| Compound | Space group | Functional | Remark | Result |
|---|---|---|---|---|
| Ni2InAlO5 | C2/m | r2SCAN+U | the magnetic order is undecided | total magnetic moment 1.00 μB per formula unit |
| SrMnInH6 | F-43m, No. 216 | DFT-r2SCAN | - | magnetic moment 0.00 μB/formula unit |